Computed values

ScCrN2 (R-3m, #166) by r2SCAN+rVV10 → maximum atomic magnetic moment μ_max 2.30 μ_B, magnetization 0.00 T, energy advantage of parallel spin alignment over the best alternative arrangement -142 meV per magnetic atom
Na2Fe3Ni9As7 (P-6, #174) by r²SCAN → maximum atomic magnetic moment μ_max 2.50 μ_B, magnetization 0.00 T, magnitude of the spin polarization at the Fermi level 0.0 %, energy advantage of parallel spin alignment over the best alternative arrangement -43 meV per magnetic atom
Mn3ReN4 (P-43m, #215) by r²SCAN (remark: the magnetic order is undecided) → maximum atomic magnetic moment μ_max 3.52 μ_B, magnetization 0.00 T, magnitude of the spin polarization at the Fermi level 0.0 %
PtF2 (platinum(II) fluoride) (Pbca, #61) by r²SCAN → maximum atomic magnetic moment μ_max 1.24 μ_B, magnetization 0.00 T, energy advantage of parallel spin alignment over the best alternative arrangement -130 meV per magnetic atom
Ba2MnTaO6 (I4/mmm, #139) by r2SCAN+U → maximum atomic magnetic moment μ_max 3.34 μ_B, magnetization 0.00 T, energy advantage of parallel spin alignment over the best alternative arrangement -9 meV per magnetic atom
U2SiN4 (I4/mmm, #139) by r²SCAN → maximum atomic magnetic moment μ_max 1.53 μ_B, magnitude of the spin polarization at the Fermi level 79 %
RbGd2F7 (C2/m, #12) by PBE → maximum atomic magnetic moment μ_max 6.80 μ_B, magnetization 0.00 T, energy advantage of parallel spin alignment over the best alternative arrangement -1 meV per magnetic atom
CsNi2Te2 (I4/mmm) by r2SCAN+rVV10 (remark: the magnetic order is undecided) → maximum atomic magnetic moment μ_max 0.69 μ_B, magnetization 0.14 T, magnitude of the spin polarization at the Fermi level 17 %, energy advantage of parallel spin alignment over the best alternative arrangement 0.0 meV per magnetic atom
NiHPO4·4H2O (P1) by PBEsol → maximum atomic magnetic moment μ_max 1.55 μ_B, magnetization 0.00 T, energy advantage of parallel spin alignment over the best alternative arrangement -6 meV per magnetic atom
Cs2CdCrCl6 (I4/mmm, #139) by r2SCAN+rVV10 → maximum atomic magnetic moment μ_max 3.41 μ_B, magnetization 0.17 T, energy advantage of parallel spin alignment over the best alternative arrangement 11 meV per magnetic atom
LuCr2VS6 (R-3, #148) by r2SCAN+rVV10 → maximum atomic magnetic moment μ_max 2.78 μ_B, magnetization 0.49 T, energy advantage of parallel spin alignment over the best alternative arrangement 11 meV per magnetic atom
Sr2CrCl6 (C2, #5) by r2SCAN+U (remark: the magnetic order is undecided) → maximum atomic magnetic moment μ_max 3.45 μ_B, magnetization 0.16 T, energy advantage of parallel spin alignment over the best alternative arrangement 0.0 meV per magnetic atom